| formula | symmetry | method | result |
|---|---|---|---|
| orthorhombic TaWGe₂Si₂ | Amm2 | PBE | volume of the conventional unit cell (Z = 2) 180.6 Å³; volume per atom 15.05 Å³ |
| willemite (zinc silicate) | - | PBE | volume of the conventional unit cell (hexagonal axes, Z = 18) 1627 Å³ |